Calculated properties

LaTe$_{2}$ (space group I4/mmm); GGA-PBE; unit cell volume 223.7 Å³; number of formula units Z 2
Bi$_{2}$InAu$_{3}$ (space group I4/mmm); optB88-vdW; volume of the unit cell (Z = 2) 314.2 Å³
Mg$_{9}$SiSb$_{2}$N$_{2}$ (space group P-3m1); r2SCAN+rVV10; unit cell volume (14 atoms) 242.3 Å³
Ti$_{3}$Zr$_{5}$Pb$_{8}$O$_{24}$ (space group Pm); r²SCAN; conventional cell volume 558.4 Å³; number of formula units Z 1
ordered In$_{0.5}$Ga$_{0.5}$Se$_{0.5}$Te$_{0.5}$ (space group R3m); DFT-LDA; unit-cell volume (hexagonal axes, 24 atoms) 688.5 Å³
Ga$_{5}$PtZr (space group P4/mmm); DFT-LDA; cell volume 116.7 Å³; number of atoms in the cell 7
TaSbSe$_{5}$ (space group I4mm); GGA-PBE; unit cell volume 682.6 Å³; number of formula units Z 2
Al$_{2}$Au$_{2}$Se$_{3}$S (space group Pm); r2SCAN+D3(BJ); cell volume 196.6 Å³; number of formula units Z 1; volume per atom 24.57 Å³
NbP (space group I4$_{1}$md); GGA-PBE; conventional cell volume 127.8 Å³; number of atoms in the cell 8
InCs$_{3}$F$_{6}$ (space group Fm-3m); GGA-PBEsol; cell volume V 907.2 Å³; number of formula units Z 4
Ti$_{4}$ZnCuN$_{3}$ (space group P3m1); r²SCAN; unit-cell volume 102.2 Å³; number of formula units Z 1
MoGeO4 (space group I41md); GGA-PBEsol; conventional cell volume 249.2 Å³; number of formula units Z 4
V$_{2}$CS (space group P6$_{3}$/mmc); HSE12s; unit cell volume (8 atoms) 88.61 Å³
ferroelectric NbLiO$_{3}$; MACE-MPA-0 (machine-learned potential); unit cell volume (hexagonal axes, Z = 6) 335.5 Å³; volume per atom 11.18 Å³
VCo (space group Pm-3m); GGA-PBEsol; unit cell volume (Z = 1) 23.34 Å³
HfZrNb4Mo2C6 (space group Pm); PET-OMat-S (machine-learned potential); volume of the unit cell 177.2 Å³; number of formula units Z 1; volume per atom 12.66 Å³